DFT results

Within r2SCAN+U, WKF₆ in Immm, #71 is found to have an on-site magnetic moment m_W of 0.45 μB.